| compound | symmetry | method | max. polar LO freq. [cm⁻¹] |
|---|---|---|---|
| K2O8V3 fresnoite | - | r2SCAN+U and HSE06 | 1050 |
| Al2MnO6Ti | R3 | r2SCAN+U and HSE06 | 806 |
| silver chromium diselenide (AgCrSe2) | R3m | r2SCAN and PBEsol+U | 288 |
| CaSb2Te4 | R-3m | r2SCAN and r2SCAN+rVV10 | 226 |
| bismuthyl iodate (BiO(IO3)) | Pca21 | r2SCAN and r2SCAN+rVV10 | 776 |
| Ca2MnO6Sb | P21/m | r2SCAN+U and HSE06 | 766 |
| AsBiMgO5 | P-1 | r2SCAN meta-GGA | 899 |
| gallium orthotantalate (GaTaO4) | I41md | r2SCAN meta-GGA | 824 |
| Ca2CrNbO6 | P21/c | r2SCAN+U and HSE06 | 790 |
| Hf2InNi2Sb | I-42d | r2SCAN meta-GGA | 251 |
| sulvanite-type copper tantalum sulfide | - | r2SCAN meta-GGA | 422 |
| Mn2S4Sn | Cmmm | r2SCAN and PBEsol+U | 329 |
| tribarium diarsenate (Ba3(AsO4)2) | R-3m | r2SCAN meta-GGA | 890 |
| Sr3Ga2O6 | I4/mmm | r2SCAN meta-GGA | 696 |
| Li12Na3O16RbSi4 | I4/m | r2SCAN meta-GGA | 1022 |
| Cd5S4Te | I-4m2 | r2SCAN and r2SCAN+rVV10 | 287 |
| La3BeInS7 | P63 | r2SCAN meta-GGA | 495 |
| γ-Cu3S3Sb | - | r2SCAN meta-GGA | 349 |